| Crystal | Symmetry | Theory | Formation energy from the elements [eV per atom] | observed |
|---|---|---|---|---|
| Au4Al3 | I4/mmm | r2SCAN+SOC | -0.39 | - |
| Ru2FeSn | Fm-3m | r²SCAN | -0.10 | - |
| UPb | Pm-3m | r²SCAN | -0.03 | UPb (phase not stated): formation enthalpy = -37.6 kJ/mol (298 K) |
| Cs2NaTl3Br6 | C2/m | r2SCAN+rVV10 | -1.41 | - |